r2SCAN+U run on LaMoO4 [#15] finished: isochoric heat capacity (50 K) = 20.4 J/(mol K), isochoric heat capacity (100 K) = 54.0 J/(mol K), isochoric heat capacity (200 K) = 96.6 J/(mol K), isochoric heat capacity (298 K) = 117.6 J/(mol K), isochoric heat capacity (600 K) = 139.8 J/(mol K), isochoric heat capacity (1000 K) = 145.8 J/(mol K)
r2SCAN+rVV10 run on CsNdCdTe3 [Cmcm] finished: isochoric heat capacity (50 K) = 91.2 J/(mol K), isochoric heat capacity (100 K) = 129.0 J/(mol K), isochoric heat capacity (200 K) = 144.0 J/(mol K), isochoric heat capacity (298 K) = 147.0 J/(mol K), isochoric heat capacity (600 K) = 148.8 J/(mol K), isochoric heat capacity (1000 K) = 149.4 J/(mol K)
r2SCAN run on Ba2Mg2As2O [#12] finished: isochoric heat capacity (50 K) = 58.1 J/(mol K), isochoric heat capacity (100 K) = 107.1 J/(mol K), isochoric heat capacity (200 K) = 147.0 J/(mol K), isochoric heat capacity (298 K) = 160.3 J/(mol K), isochoric heat capacity (600 K) = 170.8 J/(mol K), isochoric heat capacity (1000 K) = 172.9 J/(mol K)
r2SCAN run on Ti4GeC3 MAX phase finished: isochoric heat capacity (50 K) = 13.6 J/(mol K), isochoric heat capacity (100 K) = 49.6 J/(mol K), isochoric heat capacity (200 K) = 111.2 J/(mol K), isochoric heat capacity (298 K) = 146.4 J/(mol K), isochoric heat capacity (600 K) = 183.2 J/(mol K), isochoric heat capacity (1000 K) = 193.6 J/(mol K)
r2SCAN run on Zr9Mo4Fe [#194] finished: isochoric heat capacity (50 K) = 106 J/(mol K), isochoric heat capacity (100 K) = 239 J/(mol K), isochoric heat capacity (200 K) = 315 J/(mol K), isochoric heat capacity (298 K) = 333 J/(mol K), isochoric heat capacity (600 K) = 346 J/(mol K), isochoric heat capacity (1000 K) = 347 J/(mol K)
r2SCAN+U run on Na2Mn3Cl8 [R-3m] finished: isochoric heat capacity (50 K) = 100 J/(mol K), isochoric heat capacity (100 K) = 216 J/(mol K), isochoric heat capacity (200 K) = 290 J/(mol K), isochoric heat capacity (298 K) = 308 J/(mol K), isochoric heat capacity (600 K) = 320 J/(mol K), isochoric heat capacity (1000 K) = 322 J/(mol K)
r2SCAN run on monoclinic double perovskite Sr2SmNbO6 finished: isochoric heat capacity (50 K) = 44 J/(mol K), isochoric heat capacity (100 K) = 104 J/(mol K), isochoric heat capacity (200 K) = 174 J/(mol K), isochoric heat capacity (298 K) = 206 J/(mol K), isochoric heat capacity (600 K) = 236 J/(mol K), isochoric heat capacity (1000 K) = 245 J/(mol K)
r2SCAN+U run on FeNbO4 (iron orthoniobate) [#12] finished: isochoric heat capacity (50 K) = 12.6 J/(mol K), isochoric heat capacity (100 K) = 43.8 J/(mol K), isochoric heat capacity (200 K) = 89.4 J/(mol K), isochoric heat capacity (298 K) = 112.8 J/(mol K), isochoric heat capacity (600 K) = 138.0 J/(mol K), isochoric heat capacity (1000 K) = 145.2 J/(mol K)
r2SCAN run on ZnRhF7 [Imma] finished: isochoric heat capacity (50 K) = 46.8 J/(mol K), isochoric heat capacity (100 K) = 96.3 J/(mol K), isochoric heat capacity (200 K) = 154.8 J/(mol K), isochoric heat capacity (298 K) = 183.6 J/(mol K), isochoric heat capacity (600 K) = 211.5 J/(mol K), isochoric heat capacity (1000 K) = 219.6 J/(mol K)
r2SCAN+rVV10 run on TlBr [Cmcm] finished: isochoric heat capacity (50 K) = 38.6 J/(mol K), isochoric heat capacity (100 K) = 46.6 J/(mol K), isochoric heat capacity (200 K) = 49.0 J/(mol K), isochoric heat capacity (298 K) = 49.4 J/(mol K), isochoric heat capacity (600 K) = 49.8 J/(mol K), isochoric heat capacity (1000 K) = 49.8 J/(mol K) [observed: TlBr (B2, Pm-3m): heat capacity = 50.5 J/(mol K) (298.15 K)]
r2SCAN run on Y3BiO3 [C2/m] finished: isochoric heat capacity (50 K) = 41.3 J/(mol K), isochoric heat capacity (100 K) = 85.4 J/(mol K), isochoric heat capacity (200 K) = 132.3 J/(mol K), isochoric heat capacity (298 K) = 151.9 J/(mol K), isochoric heat capacity (600 K) = 168.0 J/(mol K), isochoric heat capacity (1000 K) = 172.2 J/(mol K)
r2SCAN+rVV10 run on LiC5H3O4N2·H2O [#1] finished: isochoric heat capacity (50 K) = 36 J/(mol K), isochoric heat capacity (100 K) = 81 J/(mol K), isochoric heat capacity (200 K) = 146 J/(mol K), isochoric heat capacity (298 K) = 200 J/(mol K), isochoric heat capacity (600 K) = 304 J/(mol K), isochoric heat capacity (1000 K) = 367 J/(mol K)
r2SCAN run on PdSiF6 [#148] finished: isochoric heat capacity (50 K) = 25.6 J/(mol K), isochoric heat capacity (100 K) = 64.0 J/(mol K), isochoric heat capacity (200 K) = 120.0 J/(mol K), isochoric heat capacity (298 K) = 151.2 J/(mol K), isochoric heat capacity (600 K) = 184.0 J/(mol K), isochoric heat capacity (1000 K) = 193.6 J/(mol K)
r2SCAN+rVV10 run on BaSrZnP2 [#36] finished: isochoric heat capacity (50 K) = 42.0 J/(mol K), isochoric heat capacity (100 K) = 82.0 J/(mol K), isochoric heat capacity (200 K) = 110.0 J/(mol K), isochoric heat capacity (298 K) = 117.5 J/(mol K), isochoric heat capacity (600 K) = 123.0 J/(mol K), isochoric heat capacity (1000 K) = 124.0 J/(mol K)
r2SCAN run on orthorhombic cobalt monophosphide (CoP) finished: isochoric heat capacity (50 K) = 4.2 J/(mol K), isochoric heat capacity (100 K) = 18.0 J/(mol K), isochoric heat capacity (200 K) = 36.0 J/(mol K), isochoric heat capacity (298 K) = 42.8 J/(mol K), isochoric heat capacity (600 K) = 48.0 J/(mol K), isochoric heat capacity (1000 K) = 49.2 J/(mol K)
r2SCAN run on Ta4Fe4Si7 [I4/mmm] finished: isochoric heat capacity (50 K) = 52 J/(mol K), isochoric heat capacity (100 K) = 154 J/(mol K), isochoric heat capacity (200 K) = 278 J/(mol K), isochoric heat capacity (298 K) = 322 J/(mol K), isochoric heat capacity (600 K) = 360 J/(mol K), isochoric heat capacity (1000 K) = 369 J/(mol K)
r2SCAN+rVV10 run on P2TeSe6 [#146] finished: isochoric heat capacity (50 K) = 90.9 J/(mol K), isochoric heat capacity (100 K) = 145.8 J/(mol K), isochoric heat capacity (200 K) = 189.0 J/(mol K), isochoric heat capacity (298 K) = 205.2 J/(mol K), isochoric heat capacity (600 K) = 219.6 J/(mol K), isochoric heat capacity (1000 K) = 222.3 J/(mol K)
r2SCAN+rVV10 run on DyAgTe2 [#113] finished: isochoric heat capacity (50 K) = 57.6 J/(mol K), isochoric heat capacity (100 K) = 84.8 J/(mol K), isochoric heat capacity (200 K) = 95.6 J/(mol K), isochoric heat capacity (298 K) = 98.0 J/(mol K), isochoric heat capacity (600 K) = 99.2 J/(mol K), isochoric heat capacity (1000 K) = 99.6 J/(mol K)
r2SCAN run on Cu2FeInSe4 [I-42m] finished: isochoric heat capacity (50 K) = 73.6 J/(mol K), isochoric heat capacity (100 K) = 137.6 J/(mol K), isochoric heat capacity (200 K) = 179.2 J/(mol K), isochoric heat capacity (298 K) = 189.6 J/(mol K), isochoric heat capacity (600 K) = 196.8 J/(mol K), isochoric heat capacity (1000 K) = 198.4 J/(mol K)
r2SCAN+rVV10 run on Cd2SnSiAs4 [#121] finished: isochoric heat capacity (50 K) = 69.6 J/(mol K), isochoric heat capacity (100 K) = 127.2 J/(mol K), isochoric heat capacity (200 K) = 172.8 J/(mol K), isochoric heat capacity (298 K) = 186.4 J/(mol K), isochoric heat capacity (600 K) = 196.0 J/(mol K), isochoric heat capacity (1000 K) = 198.4 J/(mol K)
r2SCAN+rVV10 run on SiTe (silicon monotelluride) [#36] finished: isochoric heat capacity (50 K) = 17.8 J/(mol K), isochoric heat capacity (100 K) = 28.2 J/(mol K), isochoric heat capacity (200 K) = 39.8 J/(mol K), isochoric heat capacity (298 K) = 44.4 J/(mol K), isochoric heat capacity (600 K) = 48.4 J/(mol K), isochoric heat capacity (1000 K) = 49.4 J/(mol K)
r2SCAN run on wurtz-kesterite Ag2FeSiS4 finished: isochoric heat capacity (50 K) = 60.8 J/(mol K), isochoric heat capacity (100 K) = 107.2 J/(mol K), isochoric heat capacity (200 K) = 157.6 J/(mol K), isochoric heat capacity (298 K) = 177.6 J/(mol K), isochoric heat capacity (600 K) = 193.6 J/(mol K), isochoric heat capacity (1000 K) = 197.6 J/(mol K)
r2SCAN+rVV10 run on SbBO3 [#14] finished: isochoric heat capacity (50 K) = 17.5 J/(mol K), isochoric heat capacity (100 K) = 39.0 J/(mol K), isochoric heat capacity (200 K) = 65.0 J/(mol K), isochoric heat capacity (298 K) = 81.5 J/(mol K), isochoric heat capacity (600 K) = 106.5 J/(mol K), isochoric heat capacity (1000 K) = 117.0 J/(mol K)
r2SCAN run on Co [P4132] finished: isochoric heat capacity (50 K) = 5.3 J/(mol K), isochoric heat capacity (100 K) = 14.1 J/(mol K), isochoric heat capacity (200 K) = 21.1 J/(mol K), isochoric heat capacity (298 K) = 23.1 J/(mol K), isochoric heat capacity (600 K) = 24.5 J/(mol K), isochoric heat capacity (1000 K) = 24.8 J/(mol K) [observed: Co (hcp, P63/mmc): heat capacity = 24.81 J/(mol K)]
r2SCAN+rVV10 run on Ag2MnGeTe4 [#121] finished: isochoric heat capacity (50 K) = 98.4 J/(mol K), isochoric heat capacity (100 K) = 155.2 J/(mol K), isochoric heat capacity (200 K) = 186.4 J/(mol K), isochoric heat capacity (298 K) = 193.6 J/(mol K), isochoric heat capacity (600 K) = 197.6 J/(mol K), isochoric heat capacity (1000 K) = 199.2 J/(mol K)
r2SCAN run on rock-salt VN [Fm-3m] finished: isochoric heat capacity (50 K) = 3.2 J/(mol K), isochoric heat capacity (100 K) = 13.8 J/(mol K), isochoric heat capacity (200 K) = 29.6 J/(mol K), isochoric heat capacity (298 K) = 38.0 J/(mol K), isochoric heat capacity (600 K) = 46.4 J/(mol K), isochoric heat capacity (1000 K) = 48.6 J/(mol K) [observed: heat capacity = 9.08 cal/(mol K) (298.15 K, low-temperature calorimetry)]
r2SCAN run on Gd3ScO6 [#148] finished: isochoric heat capacity (50 K) = 32 J/(mol K), isochoric heat capacity (100 K) = 87 J/(mol K), isochoric heat capacity (200 K) = 166 J/(mol K), isochoric heat capacity (298 K) = 203 J/(mol K), isochoric heat capacity (600 K) = 236 J/(mol K), isochoric heat capacity (1000 K) = 244 J/(mol K)
r2SCAN+rVV10 run on Bi2Te2S [P21/m] finished: isochoric heat capacity (50 K) = 71.5 J/(mol K), isochoric heat capacity (100 K) = 102.0 J/(mol K), isochoric heat capacity (200 K) = 117.5 J/(mol K), isochoric heat capacity (298 K) = 121.5 J/(mol K), isochoric heat capacity (600 K) = 124.0 J/(mol K), isochoric heat capacity (1000 K) = 124.5 J/(mol K)
r2SCAN run on Ho(SeO3)F [#14] finished: isochoric heat capacity (50 K) = 23.4 J/(mol K), isochoric heat capacity (100 K) = 57.0 J/(mol K), isochoric heat capacity (200 K) = 97.2 J/(mol K), isochoric heat capacity (298 K) = 117.6 J/(mol K), isochoric heat capacity (600 K) = 139.2 J/(mol K), isochoric heat capacity (1000 K) = 145.8 J/(mol K)
r2SCAN run on Ba3Rh2MoO9 [#194] finished: isochoric heat capacity (50 K) = 63 J/(mol K), isochoric heat capacity (100 K) = 140 J/(mol K), isochoric heat capacity (200 K) = 243 J/(mol K), isochoric heat capacity (298 K) = 297 J/(mol K), isochoric heat capacity (600 K) = 351 J/(mol K), isochoric heat capacity (1000 K) = 364 J/(mol K)
r2SCAN run on TlPt2Se3 [#164] finished: isochoric heat capacity (50 K) = 60.0 J/(mol K), isochoric heat capacity (100 K) = 106.2 J/(mol K), isochoric heat capacity (200 K) = 135.6 J/(mol K), isochoric heat capacity (298 K) = 142.8 J/(mol K), isochoric heat capacity (600 K) = 148.2 J/(mol K), isochoric heat capacity (1000 K) = 148.8 J/(mol K)
r2SCAN+rVV10 run on BiMgO2F [#99] finished: isochoric heat capacity (50 K) = 21.5 J/(mol K), isochoric heat capacity (100 K) = 46.0 J/(mol K), isochoric heat capacity (200 K) = 81.5 J/(mol K), isochoric heat capacity (298 K) = 100.0 J/(mol K), isochoric heat capacity (600 K) = 117.5 J/(mol K), isochoric heat capacity (1000 K) = 122.0 J/(mol K)